At the Stillinger-Weber (force field) level, CdZn2STe2 in Cm shows a conventional cell volume of 326.0 Å³, a number of atoms in the cell of 12 and a volume per atom of 27.16 Å³.
According to PET-OMat-S (machine-learned potential), MnCu2Ni in P4/mmm has a cell volume (Z = 1) of 48.33 Å³.
According to PBEsol, ordered Hf0.25Zr0.75CoFeIn in P-43m has a volume of the unit cell (16 atoms) of 234.2 Å³.
At the r2SCAN level, SnHfGe2O8 in P2 shows a unit cell volume of 127.1 Å³ and a number of atoms in the cell of 12.
At the r2SCAN level, LuCu2O4 in I41/a shows a cell volume of 294.3 Å³ and a number of atoms in the cell of 28.
According to r2SCAN, SrSn2As2 in R-3m has a volume of the unit cell (hexagonal axes) of 420.5 Å³, a number of formula units Z of 3 and a volume per atom of 28.03 Å³.
According to r2SCAN, MnCuAl2 in P4/mmm has a conventional cell volume (4 atoms) of 53.32 Å³.
According to PBEsol, NdNiO2 in P4/mmm has a unit-cell volume of 48.76 Å³, a number of atoms in the cell of 4 and a volume per atom of 12.19 Å³.
According to revTPSS, Hf2CS MAX phase has a volume of the conventional unit cell of 117.1 Å³, a number of atoms in the cell of 8 and a volume per atom of 14.63 Å³.
At the HSE06 level, zinc titanium nitride in I4_1/amd shows a unit cell volume (16 atoms) of 156.5 Å³ and a volume per atom of 9.782 Å³.
At the PBEsol level, InGa3N3As in Cm shows a unit-cell volume (Z = 2) of 263.8 Å³ and a volume per atom of 16.49 Å³.
According to PBEsol, PtCu3 in Pmm2 has a cell volume V (4 atoms) of 50.17 Å³.